[r2SCAN + spin-orbit coupling] Rh2Pt9Au [P4/mmm, #123]: magnetic hardness parameter = 3.15, bound on the energy product = 27 kJ/m³, spin magnetisation = 0.37 T
[r2SCAN + spin-orbit coupling] V2Mn3Ga3 [Immm, #71]: magnetic hardness parameter = 1.23, bound on the energy product = 26 kJ/m³, spin magnetisation = 0.36 T
[r2SCAN + spin-orbit coupling] Cr2AgAu9 [P4/mmm, #123]: magnetic hardness parameter = 0.94, bound on the energy product = 53 kJ/m³, spin magnetisation = 0.52 T
[r2SCAN + spin-orbit coupling] RhPd2 [I4/mmm, #139]: magnetic hardness parameter = 1.16, bound on the energy product = 63 kJ/m³, spin magnetisation = 0.56 T